DFT results

Crystal	Symmetry	Functional	Result
Ca5Pd4Ag	No. 123	DFT (r2SCAN)	mean Bader charge (Ca) 1.33 e; mean Bader charge (Pd) -1.39 e; mean Bader charge (Ag) -1.10 e
CaMg3Ga	No. 11	DFT (r2SCAN)	mean Bader charge (Ca) 1.29 e; mean Bader charge (Mg) 0.72 e; mean Bader charge (Ga) -3.46 e
C13H12S2	P21212	r2SCAN+rVV10	mean Bader charge (C) -0.07 e; mean Bader charge (H) 0.06 e; mean Bader charge (S) 0.10 e
Na5BaTaP4	No. 9	r2SCAN+rVV10	mean Bader charge (Na) 0.82 e; mean Bader charge (Ba) 1.28 e; mean Bader charge (Ta) 1.50 e; mean Bader charge (P) -1.73 e